Compound  Symmetry  Method  Remark  Net magnetic moment [μB per formula unit]
germanium(IV) fluoride  I4̄3m  optB86b-vdW  -  0.00
Cs3TaO4  P63mc  PBE0  -  0.00
Nb4FeBi2  I4/mcm  r²SCAN  -  0.00
MoMgY₂O₆  Pmmn  r²SCAN  the magnetic order is undecided  0.00
Sc₃CS₂  Immm  r²SCAN  -  0.00
GaMn  Cmcm  GGA-PBEsol  another spin order may be lower  2.46
AuCuTi  I4mm  rev-vdW-DF2  -  0.32
PaCe₃Tl₃S₈  R3̄m  r2SCAN+rVV10  -  0.00
BaCa5YBi2AlO6  Cmcm  r²SCAN  -  0.00
Pb₃AgBa  I4mm  LDA  -  0.00
KLi2As  Pmmn  r²SCAN  -  0.00
AlKSb₄  Pnma  r2SCAN+rVV10  -  0.00
lead fluoride sulfate  C2/c  r2SCAN+rVV10  -  0.00
Hf3Zr9O4  R32  r²SCAN  -  0.00
CrHf₂N₃  P3̄m1  GGA-PBE  another spin order may be lower  1.93
titanium(III) oxychloride  Pmmn  vdW-DF3-opt2  -  0.00